First-principles data

According to r2SCAN, Mn2Fe3Sn3 [Pmmm] has a unit cell volume (8 atoms) of 130.5 Å³ and a volume per atom of 16.31 Å³.
According to r2SCAN+U, Li4Ti3O7 [P1] has a cell volume V (14 atoms) of 125.6 Å³.